First-principles data

Task: estimate the DFT-r2SCAN result for Lu5Pb3 (P63/mcm).
Answer: wavelength at the reflectance minimum 420 nm and R at the reflectance dip 50 %

Task: estimate the DFT-r2SCAN result for Y2SnSi (Amm2).
Answer: wavelength at the reflectance minimum 670 nm and R at the reflectance dip 39 %

Task: estimate the DFT-r2SCAN result for InNbS2 (P63/mmc).
Answer: wavelength at the reflectance minimum 670 nm and R at the reflectance dip 36 %

Task: estimate the DFT-r2SCAN result for KRu2P2 (I4/mmm).
Answer: wavelength at the reflectance minimum 670 nm and R at the reflectance dip 28 %

Q: What does DFT-r2SCAN give for Cu5AlP (P4/mmm)?
A: The wavelength at the reflectance minimum is 490 nm and the R at the reflectance dip is 45 %.

Task: estimate the DFT-r2SCAN result for Ti2V5Mo4 (C2/m).
Answer: wavelength at the reflectance minimum 390 nm and R at the reflectance dip 54 %

Task: estimate the r2SCAN+rVV10 result for La4AsP3 (Cmmm).
Answer: wavelength at the reflectance minimum 480 nm and R at the reflectance dip 29 %

Q: What does r2SCAN+rVV10 give for Sn5Te4Se (I4/mmm)?
A: The wavelength at the reflectance minimum is 480 nm and the R at the reflectance dip is 68 %.

Task: estimate the r2SCAN+rVV10 result for Ag2CuSbSe4 (I-42m).
Answer: wavelength at the reflectance minimum 740 nm and R at the reflectance dip 22 %

Task: estimate the DFT-r2SCAN result for Ni2Pd (Fd-3m).
Answer: wavelength at the reflectance minimum 620 nm and R at the reflectance dip 60 %

Task: estimate the DFT-r2SCAN result for Hf4GaC2Sb (P-6m2).
Answer: wavelength at the reflectance minimum 400 nm and R at the reflectance dip 38 %

Q: What does r2SCAN+rVV10 give for CdSnBi2 (Fm-3m)?
A: The wavelength at the reflectance minimum is 690 nm and the R at the reflectance dip is 60 %.